DFT results

| crystal | symmetry | functional | result |
|---|---|---|---|
| LaIr4In | F-43m | DFT (r2SCAN) | unscreened Drude plasma energy 3.30 eV; lowest plasmon energy 12.97 eV; plasmonic figure of merit −ε′/ε″ at 633 nm 0.21; solar absorptance of an opaque sample 36 %; visible transmittance T_vis at a film thickness of 10 nm 14 %; ⟨ε_2^inter⟩ (800–2500 nm) 48 |
| LaCu6Zn6 intermetallic | Immm | DFT (r2SCAN) | unscreened Drude plasma energy 4.41 eV; minimum Drude plasma frequency over polarization directions 4.10 eV; lowest plasmon energy 12.66 eV; plasmonic figure of merit −ε′/ε″ at 633 nm 0.86; solar absorptance of an opaque sample 26 %; visible transmittance T_vis at a film thickness of 10 nm 28 % |
| barium iridium palladium germanide Ba2IrPdGe | P4/nmm | DFT (r2SCAN) | unscreened Drude plasma energy 2.17 eV; minimum Drude plasma frequency over polarization directions 1.36 eV; lowest plasmon energy 9.87 eV; solar absorptance of an opaque sample 57 %; visible transmittance T_vis at a film thickness of 10 nm 37 %; spectral width of the indefinite-permittivity range 0.00 eV |
| rhodium copper antimonide Rh3Cu2Sb | P-3m1 | DFT (r2SCAN) | unscreened Drude plasma energy 4.34 eV; minimum Drude plasma frequency over polarization directions 3.84 eV; lowest plasmon energy 18.86 eV; plasmonic figure of merit −ε′/ε″ at 633 nm 0.02; solar absorptance of an opaque sample 43 %; visible transmittance T_vis at a film thickness of 10 nm 23 % |
| scandium iron carbide ScFe2C2 | Fddd | DFT (r2SCAN) | unscreened Drude plasma energy 3.08 eV; minimum Drude plasma frequency over polarization directions 2.35 eV; lowest plasmon energy 11.10 eV; solar absorptance of an opaque sample 47 %; visible transmittance T_vis at a film thickness of 10 nm 25 %; spectral width of the indefinite-permittivity range 0.00 eV |
| hexagonal Ni2In | - | DFT (r2SCAN) | unscreened Drude plasma energy 4.25 eV; minimum Drude plasma frequency over polarization directions 3.03 eV; lowest plasmon energy 12.95 eV; plasmonic figure of merit −ε′/ε″ at 633 nm 0.41; solar absorptance of an opaque sample 41 %; visible transmittance T_vis at a film thickness of 10 nm 44 % |
| WPdPt14 intermetallic | P4/mmm | DFT (r2SCAN) | unscreened Drude plasma energy 4.65 eV; minimum Drude plasma frequency over polarization directions 4.09 eV; plasmonic figure of merit −ε′/ε″ at 633 nm 0.87; solar absorptance of an opaque sample 23 %; visible transmittance T_vis at a film thickness of 10 nm 14 %; spectral width of the indefinite-permittivity range 0.00 eV |
| cesium mercury telluride CsHgTe2 | Cccm | r2SCAN+rVV10 | unscreened Drude plasma energy 1.98 eV; minimum Drude plasma frequency over polarization directions 1.31 eV; lowest plasmon energy 7.83 eV; solar absorptance of an opaque sample 73 %; visible transmittance T_vis at a film thickness of 10 nm 55 %; spectral width of the indefinite-permittivity range 0.00 eV |